[r²SCAN+SOC] V2P3O10 [P21/m]: orbital magnetic moment of vanadium with spins along the b axis = -0.037 Bohr magnetons, V orbital magnetic moment (spin quantization axis along [1 0 0.43]) = -0.036 Bohr magnetons
[r²SCAN] yttrium oxyborate [Cmc21]: largest squared electromechanical coupling factor for thickness-shear vibration = 4.1 %, largest effective transverse piezoelectric coefficient of a clamped film = 0.80 C/m2, maximum energy harvesting figure of merit = 4.9 GPa
[r²SCAN+rVV10 shifted to the HSE06 gap] CsCeGeSe4 [P21]: RI (long-wavelength limit) = 2.21, ε∞ = 4.90, 589 nm refractive index = 2.31, birefringence in the long-wavelength limit = 0.099, Δn(589 nm) = 0.127, direct absorption edge (α = 1 μm⁻¹) = 2.67 eV
[r²SCAN] BaPtGa3 [I4mm]: Vzz(Ba) = 6.62 ×10²¹ V/m², quadrupole asymmetry parameter for barium = 0.00, magnitude of CQ(Ba) = 37.8 MHz, highest pure quadrupole resonance frequency of barium = 18.9 MHz